Simulation summary

HSE06@PBE run on orthorhombic Ge2 N2 O1 (0 1 0) in No. 36, film thickness 5.8 Å finished: surface ionisation energy = 7.28 eV